* Cu₂CdGeTe₂Se₂ [C2], vanadium incorporated on the copper sublattice: r2SCAN+rVV10 with HSE06 band edges (remark: further charges may be stable) ZPL energy for electron capture by the +2 charge state 0.58 eV, lattice relaxation energy for electron capture by the +2 charge state 0.18 eV, average phonon energy ⟨ħω⟩ for electron trapping at a defect of charge +2 15 meV, S (Huang–Rhys, lower bound) for e⁻ capture at q = +2 12.0, classical NMP barrier (e⁻ capture, initial charge state +2) 0.22 eV, PL peak position for radiative electron capture by the +2 charge state 0.40 eV
* Sr₂MgWO₆ [I4/m], aluminum incorporated on the magnesium sublattice: r2SCAN with HSE06 band edges (remark: further charges may be stable) 0–0 transition energy for hole capture starting from charge state 0 3.84 eV, E_rel (h⁺ capture at q = 0) 0.90 eV, mean phonon energy Eph for capture of a hole by the 0 charge state 80 meV, lower bound on the electron–phonon coupling strength (Huang–Rhys S) for hole capture at defect charge 0 11.2, classical NMP hole-capture barrier (initial charge state 0) 2.39 eV, PL band maximum ħω_max for radiative capture of a VBM hole in charge state 0 2.94 eV
* CuAu-ordered Ga₀.₅Al₀.₅As [P-4m2], arsenic interstitial: HSE06 ZPL energy for electron capture by the 0 charge state 1.01 eV, lattice relaxation energy for electron capture by the 0 charge state 0.22 eV, average phonon energy ⟨ħω⟩ for electron trapping at a defect of charge 0 32 meV, S (Huang–Rhys, lower bound) for e⁻ capture at q = 0 7.0, classical NMP barrier (e⁻ capture, initial charge state 0) 0.70 eV, PL peak position for radiative electron capture by the 0 charge state 0.78 eV
* rock-salt PbTe [Fm-3m], interstitial H: r2SCAN+rVV10 with HSE06 band edges ZPL energy for electron capture by the 0 charge state 0.80 eV, classical NMP barrier (e⁻ capture, initial charge state 0) 0.00 eV
* Sr₃ZnPtO₆ [R-3c], nitrogen incorporated on the oxygen sublattice: r2SCAN with HSE06 band edges ZPL energy for electron capture by the 0 charge state 2.54 eV, lattice relaxation energy for electron capture by the 0 charge state 0.75 eV, average phonon energy ⟨ħω⟩ for electron trapping at a defect of charge 0 54 meV, S (Huang–Rhys, lower bound) for e⁻ capture at q = 0 13.8, PL peak position for radiative electron capture by the 0 charge state 1.79 eV
* ordered PbZr₀.₅Ti₀.₅O₃ [R3m], interstitial nickel atom: HSE06 (remark: further charges may be stable) 0–0 transition energy for hole capture starting from charge state +1 2.10 eV, E_rel (h⁺ capture at q = +1) 1.27 eV, mean phonon energy Eph for capture of a hole by the +1 charge state 56 meV, lower bound on the electron–phonon coupling strength (Huang–Rhys S) for hole capture at defect charge +1 22.6, classical NMP hole-capture barrier (initial charge state +1) 0.14 eV, PL band maximum ħω_max for radiative capture of a VBM hole in charge state +1 0.83 eV
* Ba3S4I2 [C2/c], O on I's site: r2SCAN+rVV10 with HSE06 band edges (remark: further charges may be stable) ZPL energy for electron capture by the 0 charge state 2.42 eV, lattice relaxation energy for electron capture by the 0 charge state 0.51 eV, average phonon energy ⟨ħω⟩ for electron trapping at a defect of charge 0 34 meV, S (Huang–Rhys, lower bound) for e⁻ capture at q = 0 14.9, classical NMP barrier (e⁻ capture, initial charge state 0) 1.81 eV, PL peak position for radiative electron capture by the 0 charge state 1.92 eV
* La₄Bi₂O₉ [P1], nitrogen incorporated on the oxygen sublattice, on the 1a site, fractional coordinates 0.82, 0.83, 0.17: r2SCAN with HSE06 band edges ZPL energy for electron capture by the 0 charge state 2.41 eV
* RbNdMo2O8 [Pbcn], interstitial H: r2SCAN with HSE06 band edges 0–0 transition energy for hole capture starting from charge state 0 3.93 eV, E_rel (h⁺ capture at q = 0) 1.08 eV, mean phonon energy Eph for capture of a hole by the 0 charge state 85 meV, classical NMP hole-capture barrier (initial charge state 0) 1.88 eV, PL band maximum ħω_max for radiative capture of a VBM hole in charge state 0 2.85 eV, emission FWHM at 300 K for hole capture in charge state 0 0.74 eV
* Ba₂TiS₄ [P2₁/m], titanium interstitial: r2SCAN+rVV10 with HSE06 band edges ZPL energy for electron capture by the +3 charge state 2.04 eV, lattice relaxation energy for electron capture by the +3 charge state 0.43 eV, average phonon energy ⟨ħω⟩ for electron trapping at a defect of charge +3 29 meV, classical NMP barrier (e⁻ capture, initial charge state +3) 1.51 eV, PL peak position for radiative electron capture by the +3 charge state 1.61 eV, emission bandwidth at 300 K for electron capture by a center of charge +3 0.37 eV
* SrSnO₃ [Cmcm], tin-site vacancy: r2SCAN with HSE06 band edges ZPL energy for electron capture by the 0 charge state 2.23 eV, lattice relaxation energy for electron capture by the 0 charge state 1.32 eV, average phonon energy ⟨ħω⟩ for electron trapping at a defect of charge 0 48 meV, S (Huang–Rhys, lower bound) for e⁻ capture at q = 0 27.4, classical NMP barrier (e⁻ capture, initial charge state 0) 0.15 eV, PL peak position for radiative electron capture by the 0 charge state 0.91 eV
* BaZn₂(PO₄)₂ [P2₁/c], barium-site vacancy: r2SCAN with HSE06 band edges (remark: further charges may be stable) ZPL energy for electron capture by the -1 charge state 3.83 eV, lattice relaxation energy for electron capture by the -1 charge state 1.29 eV, average phonon energy ⟨ħω⟩ for electron trapping at a defect of charge -1 79 meV, S (Huang–Rhys, lower bound) for e⁻ capture at q = -1 16.3, classical NMP barrier (e⁻ capture, initial charge state -1) 1.25 eV, PL peak position for radiative electron capture by the -1 charge state 2.54 eV